When a sheet of aluminum chloride (space group R-3) (3L) is calculated with r2SCAN+D3(BJ), the CBM effective mass is 1.33 m0. When ordered In<sub>0.75</sub>Ga<sub>0.25</sub>Se<sub>0.75</sub>S<sub>0.25</sub> (space group R3m, #160) (+1.2% shear, axes [11-20] and [0001]) is calculated with DFT (LDA), the CBM effective mass is 0.08 m0. We ran DFT (r2SCAN) on AuO<sub>6</sub>P<sub>2</sub> (space group C2/c, #15) and found that its CBM effective mass is 34.00 m0. We ran r2SCAN+rVV10 on ClCuI (space group P-1, #2) and found that its CBM effective mass is 1.40 m0. We ran DFT (r2SCAN) on O<sub>12</sub>Y<sub>4</sub>Zr<sub>3</sub> (space group P-1, #2) and found that its CBM effective mass is 7.20 m0. When ordered In<sub>0.5</sub>Al<sub>0.5</sub>P<sub>0.5</sub>As<sub>0.5</sub> (space group Pmm2, #25) (under an applied pressure of 1.5 GPa) is calculated with AM05, the CBM effective mass is 0.30 m0. We ran DFT (r2SCAN) on H<sub>6</sub>K<sub>2</sub>RbRh (space group Fm-3m, #225) and found that its CBM effective mass is 0.52 m0. When LaO<sub>6</sub>SbSn (space group P312, #149) is calculated with mTASK, the CBM effective mass is 0.60 m0.